First-principles data

* melt-quenched amorphous B$_{14}$Fe$_{68}$Ga$_{12}$Zr$_6$: r2SCAN (remark: a learned potential made the glass) gravimetric density 7.416 g/cm3, formation energy per atom -0.029 eV per atom
* Sr$_2$Zr$_7$O$_{16}$ (R-3, #148): r2SCAN frequency of the strongest IR mode 348 cm^-1, highest infrared intensity among the vibrational modes 5286 km/mol, total infrared absorption intensity 29584 km/mol, maximum polar LO phonon wavenumber 731 cm^-1
* Sr2NbN3 (C2/c), interstitial H: DD-RSH-CAM E(1+/1-) - E$_{VBM}$ 2.69 eV, E$_{CBM}$ - E(1+/1-) 1.19 eV
* LaGdAl$_2$O$_6$ (R32, #155): r2SCAN calculated energy gap 4.2 eV
* MgNi$_4$Al$_3$ (P4/mmm, #123): r2SCAN Ni 3d orbital occupancy per atom 9.0, centre of gravity of the occupied Ni 3d states with respect to the Fermi energy -2.23 eV, Al 3p orbital occupancy per atom 2.5, centre of gravity of the occupied Al 3p states with respect to the Fermi energy -4.44 eV
* Ca2Ir3PdAs4 (P-4m2): r2SCAN imaginary dielectric function ε$_2$ (interband only) at 0.5 eV 65, imaginary dielectric function ε$_2$ (interband only) at 0.75 eV 53, imaginary dielectric function ε$_2$ (interband only) at 1 eV 27, imaginary dielectric function ε$_2$ (interband only) at 1.25 eV 27, imaginary dielectric function ε$_2$ (interband only) at 1.5 eV 21, imaginary dielectric function ε$_2$ (interband only) at 2 eV 9.3
* CsAuTe (Pmma, #51), T/K = 300: r2SCAN+rVV10 median mean free path of heat-carrying phonons 6.0 nm, median velocity of the phonons responsible for heat conduction 1.0 km/s, median relaxation time of heat-carrying phonons 5.6 ps
* BaSrPdIn (R3m, #160): r2SCAN+rVV10 unscreened Drude plasma frequency ħω_p 3.29 eV, lowest principal unscreened plasma frequency 2.79 eV, lowest bulk plasmon energy 6.41 eV, Q$_{LSP}$ (−ε′/ε″) at 633 nm 0.80, solar absorptance at zero transmittance 41 %, daylight transmission at 10 nm thickness 54 %
* CaB$_2$O$_4$ (Cccm, #66): PBEsol calculated direct gap E$_g$,dir 5.620 eV
* Fe6GaSi (P4/mmm): r2SCAN plasma energy ħω_p 5.71 eV, root-mean-square Fermi velocity 4.98 ×10⁵ m/s, product of electrical resistivity ρ and carrier mean free path λ 9.40 ×10⁻¹⁶ Ω m², minimum plasma energy ħω_p 5.40 eV, Drude plasma energy (maximum over directions) 5.86 eV, product of resistivity and electron mean free path along the most favourable axis 9.15 ×10⁻¹⁶ Ω m²
* BaS$_3$ (P-42$_1$m, #113), H$_{\mathrm{i}}$ center: r2SCAN+rVV10 with HSE06 band edges no. of unpaired electrons for defect charge +1 0.00, no. of unpaired electrons for defect charge 0 1, no. of unpaired electrons for defect charge -1 0.00
* NaLuP$_2$S$_6$ (P-1, #2): r2SCAN maximum polar LO phonon wavenumber 638 cm^-1
* CdZn4Te5 (P3m1), -1% biaxial strain in the (0001) plane: r2SCAN+rVV10 strain energy 1.852 meV/atom, mean in-plane stress (negative in compression) -1.026 GPa
* TiVGe (I4/mmm, #139), (001) slab, 13.8-Å-thick slab: PBEsol+DMFT largest local d moment surviving at long times in the paramagnet 0.380 μ_B, maximum instantaneous local moment of a d shell 1.841 μ_B, mass enhancement factor 1.314
* SrAg$_2$Te$_2$ (P-3m1, #164), negative charge carriers (e⁻): r2SCAN with spin–orbit coupling S (600 K, doping 1e+18 cm⁻³) -340 uV/K, S (600 K, doping 1e+19 cm⁻³) -160 uV/K, S (600 K, doping 1e+20 cm⁻³) -57 uV/K
* PtBr$_4$ (P2/c, #13): HSE06 calculated energy gap 1.8 eV
* RaLa$_2$Fe$_2$O$_7$ (I4/mmm, #139): r2SCAN+U shifted to the HSE06 gap refractive index at 589 nm (E ⊥ c) 2.25, c-axis refractive index at 589 nm 2.29
* CaYCuTe$_2$Se (Cmcm, #63): r2SCAN+rVV10 calculated lowest direct bandgap including spin-orbit interaction 1.04 eV
* Y$_2$HfO$_5$ (C2/c, #15): r2SCAN cohesive energy including spin-orbit coupling 7.36 eV per atom
* RbCd$_2$PuCl$_8$ (P-1, #2): r2SCAN+rVV10 shifted to the HSE06 gap direct optical absorption onset E$_{onset}$ at 1 μm⁻¹ 5.18 eV, calculated energy difference ΔE (absorption onset minus band gap) 1.55 eV, direct optical absorption onset E$_{onset}$ at 10 μm⁻¹ 6.09 eV, optical absorption coefficient for vertical transitions at a wavelength of 589 nm 0.00 per μm, maximum theoretical PV efficiency for a 0.5-micrometer-thick absorber (direct absorption only) 0.2 %
* Cu$_2$P$_7$ (C2/m, #12): r2SCAN with spin–orbit coupling (remark: The undoped crystal's own electrons and holes change the coefficient by 10 μV/K or more up to 10¹⁸ per cm³ at 900 K, and the second set's often at heavier doping and lower temperature too. Those values hang on the gap, and on giving electrons and holes the same relaxation time. r2SCAN usually makes a gap too narrow) intrinsic Seebeck coefficient along the direction of highest electrical conductivity at 900 K 105 uV/K, Seebeck coefficient α without doping (second most conductive axis, T = 900 K) -83 uV/K, thermoelectric power of the undoped crystal along its least conducting principal axis at 600 K 238 uV/K, thermoelectric power of the undoped crystal along its least conducting principal axis at 900 K 135 uV/K
* Mg7Ag (I4/mmm): r2SCAN volume per atom 21 Å³/atom
* LiAlO2 (Ia-3d): HSE06 calculated energy gap 6.1 eV
* KAgO2 (C2/m): MS-PBEl volume per atom 18 Å³/atom